DFT results

| crystal | space group | method | result |
|---|---|---|---|
| CsHgBi | P63/mmc | r²SCAN+rVV10 | unit cell volume 251.5 Å³; number of atoms in the cell 6 |
| CaAl2Ge2 | P-3m1 | DFT (r2SCAN) | unit cell volume (Z = 1) 107.6 Å³ |